Computed values

Ba4Sn3O10 (010) surface (space group Cmce) / DFT (r2SCAN) / surface energy: 0.70 J/m²
Ti3CdO (space group Pm-3m) / DFT (r2SCAN) / largest atomic moment: 0.51 μB / magnetisation: 0.00 T / size of the spin polarisation at Fermi level: 0.00 % / lead of parallel spins over the best other order: -9 meV per magnetic atom
AgMoO3F (space group P21/m), free holes / r²SCAN + spin-orbit coupling / highest power factor over relaxation time (300 K): 32 ×10¹⁰ W/(m K² s) / highest power factor over relaxation time (600 K): 46 ×10¹⁰ W/(m K² s) / highest power factor over relaxation time (900 K): 44 ×10¹⁰ W/(m K² s)
CaAlSiO4(OH) (space group P212121) / DFT (r2SCAN) / rms displacement at 298 K (H, a): 0.129 Å / rms displacement at 298 K (H, b): 0.107 Å / rms displacement at 298 K (H, c): 0.128 Å / rms displacement at 298 K (Si, a): 0.056 Å / rms displacement at 298 K (Si, b): 0.058 Å / rms displacement at 298 K (Si, c): 0.054 Å
YHfSbO6 (space group P-31c), electrons / r²SCAN + spin-orbit coupling / highest power factor over relaxation time (with a coefficient of at least 100 microvolt per K, 300 K): 3.3 ×10¹⁰ W/(m K² s)
HfTiZn3 (space group Cmcm) / DFT (r2SCAN) / formation energy: -0.23 eV per atom
NaCePdSe3 (space group P21/m) / r²SCAN+rVV10 / net magnetic moment: 0.00 μB per atom
Cs2SiAs2 (110) surface (space group Ibam) / DFT (r2SCAN) / surface energy: 0.14 J/m²
Ag3NbSe4 (space group P-43m) / r²SCAN+rVV10 / rms displacement along one axis at 298 K (Ag): 0.181 Å / rms displacement along one axis at 298 K (Nb): 0.110 Å / rms displacement along one axis at 298 K (Se): 0.147 Å
Ba2MoO5 (space group Pna21) / DFT (r2SCAN) / electron density of states mass: 10 m_e / effective density of conduction states at 300 K: 7.9e+20 per cm³ / distance to the next conduction band: 0.00 eV / hole mass: 7.6 m_e / hole density of states mass: 11 m_e / effective density of valence states at 300 K: 9.1e+20 per cm³
C14H8Cl2 (space group P-1) / r²SCAN+rVV10 / elastic constant (C45): 0.5 GPa / elastic constant (C46): -1.2 GPa / elastic constant (C56): 0.7 GPa
C28H30MnN6O8S2 (space group P-1) / hybrid DFT (HSE06) / theoretical least direct gap: 1.55 eV
InGaZnO4 (space group P2/m), defect pair of a nitrogen-on-oxygen substitution and an oxygen monovacancy (NO–VO), ordered alloy / hybrid DFT (HSE06) (remark: N_O–v_O(+6) may not be converged) / metastable transition level above valence band (+6/+5): 0.88 eV / metastable transition level below conduction band (+6/+5): 2.10 eV
CdCoCu4O6 (space group Pmm2) / DFT (r2SCAN) (remark: not the ground state; doubtful) / volume: 10.9 Å³ per atom
cubic diamond (C), vacancy (VC) / hybrid DFT (HSE06) / zero phonon line (electron capture at charge 0): 3.25 eV / mean phonon energy (electron capture at charge 0): 120 meV
KMnCl3 (space group P4/mbm) / r²SCAN+U / gap slope with pressure: -28.4 meV/GPa / theoretical gap slope with log volume: 0.97 eV / theoretical least direct gap slope with log volume: 1.51 eV / log moment slope with log volume: 0.09 / hydrostatic bulk modulus: 34.2 GPa
Ag6Au2Zn (space group C2/m) / DFT (r2SCAN) / nearest neighbours (Au–Zn): 2.63 Å / nearest neighbours (Ag–Ag): 2.77 Å / nearest neighbours (Ag–Zn): 2.79 Å
CaPd10P3 (space group Fm-3m) / DFT (r2SCAN) / field gradient Vzz (Ca): 0.00 ×10²¹ V/m² / field gradient Vzz (P): 1.15 ×10²¹ V/m² / field gradient's asymmetry (P): 0.00
Y6ZnGe2S14 (space group P3) / DFT (r2SCAN) / energy above hull: 11 meV/atom / cohesive energy: 5.02 eV/atom / density: 4.07 g/cm³
K2C4O2S2·2H2O (space group P21/c) / r²SCAN+rVV10 / distance to the next valence band: 0.10 eV
ordered CaRuSn0.5Si0.5 (space group P4mm) / DFT (r2SCAN) / wavelength (dip in reflectance): 490 nm / reflectance (dip in reflectance): 36 %
Y4As2PSe (space group P2/m) / DFT (r2SCAN) / reflectance (450 nm): 34 % / reflectance (550 nm): 30 % / reflectance (633 nm): 28 % / reflectance (650 nm): 28 %
Y3Rh3Ga8 (space group Immm), (001) surface, ending in YGa2 over 2 Ga / DFT (r2SCAN) / work function: 3.99 eV
SrMg2FeH8 (space group P-3m1) / DFT (r2SCAN) / formation energy: -0.43 eV per atom
LaSnS (space group P4/nmm) / r²SCAN+rVV10 / mean interband ε2 from 800 to 2500 nm: 5.6
Fe4Ni15Rh (space group P4/mmm) / DFT (r2SCAN) / formation energy: -0.10 eV per atom
La8IrAg2 (space group C2/m) / DFT (r2SCAN) / states at the Fermi level per eV per atom of its element (La 5d): 1.06 / states at the Fermi level per eV per atom of its element (La 4f): 0.11 / states at the Fermi level per eV per atom of its element (Ir 5d): 0.23 / states at the Fermi level per eV per atom of its element (Ag 4d): 0.060
Sn2N2BrI (space group Pmm2) / rev-vdW-DF2 / volume: 23.1 Å³ per atom
Ag (331) surface (space group Fm-3m) / DFT (r2SCAN) / surface energy: 1.04 J/m² [experiment: Ag (Fm-3m): mean surface energy 1.14 J/m² (crystal-vapor)]
TiPd6In (001) surface (space group P4/mmm), terminated by PdIn over 2 Pd / DFT (r2SCAN) / work function: 4.09 eV
Sr3Mg7Zn2 (space group R-3m) / DFT (r2SCAN) / interband ε2 (3 eV): 6.5 / interband ε2 (5 eV): 1.9
CsMnUS4 (space group P21/m) / r²SCAN+rVV10 / states at Fermi level with spin-orbit coupling: 0.43 per eV per atom